Formula & Symmetry & System & Method & Remark & Result & experiment \\
\hline
wurtzite ZnO & P63mc, hexagonal & - & r²SCAN, an upper bound & - & stabilisation energy of the polar phase relative to the non-polar reference 59.1 meV atom⁻¹; ferroelectric switching barrier 59.1 meV atom⁻¹ & - \\
In7Te10 & R32, rhombohedral & - & r²SCAN with spin–orbit coupling & The undoped crystal's own electrons and holes change the coefficient by 10 μV/K or more up to 10¹⁸ per cm³ at 900 K, and the second set's often at heavier doping and lower temperature too. Those values hang on the gap, and on giving electrons and holes the same relaxation time. r2SCAN usually makes a gap too narrow. In the DFT code and without spin-orbit coupling, HSE06 gives these bands a gap of 1.72 eV & Seebeck coefficient S (undoped, DOS scattering, 600 K) -358 uV/K & - \\
Sc3Pd4In(211) surface & Im-3m, cubic & - & DFT (r2SCAN) & - & E_vac − E_F 3.5 eV & - \\
Ag3TiF7 & R3m & - & DFT (PBEsol) & - & volume 13 Å³ per atom & - \\
CsAgP2O6 & P21/c, monoclinic & - & r²SCAN shifted to the HSE06 gap & - & principal index of refraction at λ = 589 nm with vibration direction 9° from c 1.62; b-axis refractive index at 589 nm 1.62; index of refraction at 589 nm approximately perpendicular to the bc-plane 1.64 & - \\
K3Ba2WO6 & P-1, triclinic & - & r²SCAN+U & - & m*_h (8° off [11−1]) 9.8 m0; m*_h (17° off [101]) 22 m0; m*_h (22° off [1−1−1]) 34 m0 & - \\
Sc2CrRh5B2 & P4/mbm, tetragonal & - & DFT (r2SCAN) & - & B_0 199 GPa & - \\
Nb2Co7 & C2/m, monoclinic & (100) plane strained biaxially by +1.6%, remaining dimensions unchanged & DFT (PBEsol) & - & theoretical band gap E_g 0.0 eV & - \\
FeCo14Zn & Amm2, orthorhombic & - & DFT (r2SCAN) & - & volume 11 Å³ per atom & - \\
LaNbO4 & I41/a, tetragonal & V_{O} & r²SCAN with HSE06 band edges & - & trap level E_t − E_v (−/2−) 5.48 eV & - \\
Hf2RuRh & Fm-3m, cubic & - & DFT (r2SCAN) & - & absorption cross section per particle volume (C_abs/V) for a small sphere immersed in water, 400 to 700 nm 15 μm²/μm³; absorption cross section per particle volume (C_abs/V) for a small sphere immersed in water, 700 to 1350 nm 7.9 μm²/μm³ & - \\
Sc3RuAg2 & - & thin (110)-oriented layer, film thickness ~9 Å, plane indexed on the ordered lattice, Cu replacing the outermost Ag atoms & hybrid DFT (HSE06) & - & theoretical band gap E_g 0.0 eV & - \\
Pt2PdSe6 & P-31m, trigonal & - & rev-vdW-DF2 & - & average DOS within approximately ±0.2 eV of the Fermi level 0.271 states/eV per atom & - \\
PdF5 & C2/c, monoclinic & H_{i}⁰, 36-atom host supercell, Pd-rich regime & HSE06+D3(BJ) & doubtful: it includes the strain energy of another functional's geometry & formation enthalpy -4.3 eV & - \\
RbAmO2(CO3) & P63/mmc, hexagonal & - & DFT (r2SCAN) & - & single-crystal elastic constant C11 99.1 GPa; single-crystal elastic constant C12 56.6 GPa; single-crystal elastic constant C13 17.5 GPa; single-crystal elastic constant C33 25.3 GPa; single-crystal elastic constant C44 20.3 GPa & - \\
rock-salt CaTe & Fm-3m & - & DFT (PBEsol) & - & ΔE_f -1.7 eV atom⁻¹ & formation enthalpy = -65 kcal/mol (NaCl type, 298 K) \\
CaAlGeF & P4/nmm, tetragonal & at 600 kelvin & DFT (r2SCAN) & - & median v_g of heat-carrying phonons along the direction of lowest κ 2.2 km s⁻¹; median phonon scattering time for heat-carrying modes in the direction of poorest heat conduction 6.9 ps & - \\
Pd2Sn & Pnma & Pd and Sn on each other's sites, charge: 0 & DFT (r2SCAN) & - & energy cost of swapping two nearby atoms 1.94 eV & - \\
MgZn2S3 & Cmc21 & (010) surface, ending in MgZn2S3 over MgZn2S3 & DFT (r2SCAN) & - & surface relaxation Δz of the outer S atoms (relative to the slab center, outward positive) 0.13 angstrom; surface relaxation Δz of the outer Mg atoms (relative to the slab center, outward positive) -0.41 angstrom; surface relaxation Δz of the outer Zn atoms (relative to the slab center, outward positive) -0.54 angstrom & - \\
beta-Ba2TiO4 & - & Nb_{Ti} & DD-RSH-CAM & - & trap level E_t − E_v (+/0) 5.64 eV; trap depth E_c − E_t (+/0) 1.66 eV; trap level E_t − E_v (0/−) 5.85 eV; trap depth E_c − E_t (0/−) 1.45 eV; trap level E_t − E_v (−/2−) 6.69 eV; trap depth E_c − E_t (−/2−) 0.61 eV & - \\
La3CdO4 & Pm-3m, cubic & - & hybrid DFT (HSE06) & - & theoretical band gap E_g 0.0 eV & - \\
Mn(OH)Br & P63mc & - & r²SCAN+U+rVV10 & - & in-plane electron effective mass m*_ab 0.39 m0; electron effective mass m_e* along the c direction 0.33 m0 & - \\
LaIrCuGe2 & I-4m2, tetragonal & - & DFT (r2SCAN) & - & B_0 116 GPa & - \\
BaSrGa2Si2 & P-3m1, trigonal & - & DFT (r2SCAN) & - & modulus of rigidity (G) 45.4 GPa; Young's modulus 107 GPa; lateral contraction ratio ν 0.18; mass density 4.60 g/cc; bulk modulus under hydrostatic loading 54.2 GPa; A^U 0.19 & - \\
Y6Ru2Cu & Immm, orthorhombic & - & DFT (r2SCAN) & - & unscreened free-carrier plasma energy ħω_p 1.63 eV; minimum principal-axis bare plasma energy ħω_p,min 1.38 eV; position of the lowest plasmon resonance 11.21 eV; localized surface plasmon resonance quality factor −ε_1/ε_2 at 633 nm 0.01; solar energy absorption of an opaque layer 42 %; luminous transmittance of a 10 nm thick film 21 % & - \\
PtBi2Se & R-3m, rhombohedral & - & r²SCAN+rVV10 & - & DOS at E_F with SOC 0.44 per eV per atom & - \\
Cu3ZnRe6AsTe3S7 & R3c, rhombohedral & - & DFT (r2SCAN) & - & theoretical band gap E_g 1.0 eV & - \\
AgBiNpS4 & Imma, orthorhombic & - & r²SCAN+rVV10 & - & largest magnetic moment from the spin density integrated over an atomic sphere 2.94 μ_B & - \\
NaMgAlCl6 & P-31c, trigonal & - & DFT (r2SCAN) & - & ΔE(VB1–VB2) 0.00 eV & - \\
NaAg5Cl6 & C2/m, monoclinic & - & DFT (r2SCAN) & - & m*_h (9° off [10−1]) 1.1 m0; m*_h (9° off [101]) 1.4 m0; b-axis hole mass m_h,b 3.0 m0 & - \\
Y2IrSi2 & C2/m & (001) surface, ending in Y over Si & DFT (r2SCAN) & - & E_vac − E_F 3.0 eV & - \\
Pd4SnSb12 & Im-3, cubic & - & r²SCAN+rVV10 & - & electric field gradient asymmetry η at the antimony nucleus 0.97; Sb quadrupolar coupling magnitude 100 MHz; maximum antimony nuclear quadrupole resonance (NQR) frequency 26.7 MHz & - \\